DFT results

FePt2 (I4_1/amd) by PBEsol => cell volume V 336.6 Å³, number of atoms in the cell 24
Rb3ZrF7 (Cm) by r2SCAN => unit cell volume (Z = 2) 438.2 Å³